* In₆AlAs₆P (space group R3m, no. 160): r2SCAN cell volume (hexagonal axes, 42 atoms) 1144 Å³
* La₃OsI₃ (lanthanum osmium iodide) (space group I4₁32, no. 214): r2SCAN+rVV10 cell volume (Z = 8) 1963 Å³